Calculated properties

RbGaF3 (P-1) | HSE06+BSE | lowest direct exciton binding energy 1.917 eV | E_X (lowest bright state) 4.589 eV | refractive index at λ = 589 nm from the Bethe–Salpeter equation 1.631